Calculated properties

| crystal | space group | system | experiment | functional | remark | maximum zone-center phonon frequency (no LO-TO splitting) [cm⁻¹] |
|---|---|---|---|---|---|---|
| GaSbSe<sub>4</sub> | P-42c, No. 112 | - | - | HSE06+D3 | without LO-TO splitting | 300 |
| MoSiGe | P3<sub>2</sub>12, No. 153 | +1.5% biaxial strain in the (0001) plane, other dimensions held | - | r2SCAN | without LO-TO splitting | 348 |
| CsRbPtH<sub>2</sub> | R3m, No. 160 | - | - | PBEsol | without LO-TO splitting | 2025 |
| CaNi<sub>2</sub>O<sub>4</sub> | I4<sub>1</sub>/amd, No. 141 | - | - | r2SCAN+U | has imaginary modes; without LO-TO splitting | 675 |
| Mg<sub>2</sub>SnSiN<sub>4</sub> | I-42m, No. 121 | at 15 GPa | - | PBEsol | without LO-TO splitting | 864 |
| L12 Pt<sub>3</sub>Al | - | -1.6% biaxial strain in the (110) plane | - | MEAM (force field) | without LO-TO splitting | 386 |
| Rb<sub>4</sub>Ca<sub>3</sub>Cl<sub>10</sub> | I4/mmm, No. 139 | - | - | r2SCAN+rVV10 | has imaginary modes; without LO-TO splitting | 307 |
| ScAgGe<sub>2</sub> | P4/nmm, No. 129 | - | - | HSE03 | without LO-TO splitting | 232 |
| La<sub>5</sub>Pd<sub>2</sub>O<sub>12</sub> | C2/m, No. 12 | - | - | r2SCAN | without LO-TO splitting | 591 |
| LiHfPtGa | F-43m, No. 216 | - | - | HSE06 | without LO-TO splitting | 394 |
| K2TiHF7 | P21/m | - | - | r2SCAN | without LO-TO splitting | 3263 |
| V<sub>5</sub>AuC<sub>2</sub> | Immm, No. 71 | - | - | PBEsol | without LO-TO splitting | 672 |
| LaAuZnGa2 | I-4m2 | - | - | r2SCAN | without LO-TO splitting | 219 |
| CaRuO<sub>4</sub> | I4<sub>1</sub>/amd, No. 141 | - | - | MACE-MPA-0 (machine-learned potential) | without LO-TO splitting | 822 |
| RbCdPO<sub>4</sub> | P2<sub>1</sub>/m, No. 11 | - | - | r2SCAN | without LO-TO splitting | 1051 |
| MoO<sub>3</sub>-II | - | - | MoO3 (Pnma): highest zone-centre phonon 996 cm⁻¹ (298 K, b_u Mo-O1 stretch, infrared spectroscopy) | r2SCAN+rVV10 | without LO-TO splitting | 1048 |
| CuMnGaS<sub>3</sub> | Cm, No. 8 | - | - | r2SCAN | without LO-TO splitting | 376 |
| MgCd3S3Se | P3m1 | -2.4% biaxial strain in the (0001) plane | - | PBEsol | without LO-TO splitting | 330 |
| Mg<sub>2</sub>Cd<sub>2</sub>SSe<sub>3</sub> | P3m1, No. 156 | - | - | PET-OMat-S+D3(BJ) (machine-learned potential) | without LO-TO splitting | 357 |
| AlBP<sub>2</sub> | P3m1, No. 156 | - | - | r2SCAN | without LO-TO splitting | 701 |
| Cr<sub>2</sub>Pt<sub>6</sub>B | Fm-3m, No. 225 | - | - | MACE-MPA-0 (machine-learned potential) | without LO-TO splitting | 605 |
| Sc4WMn5 | P4/mmm | - | - | PET-OMat-S (machine-learned potential) | without LO-TO splitting | 267 |
| Sr<sub>6</sub>Co<sub>3</sub>ScO<sub>12</sub> | P1, No. 1 | - | - | r2SCAN+U | has imaginary modes; without LO-TO splitting | 619 |
| K<sub>2</sub>Hf<sub>4</sub>Mo<sub>3</sub>Si<sub>3</sub>O<sub>24</sub> | C2, No. 5 | - | - | r2SCAN | without LO-TO splitting | 1061 |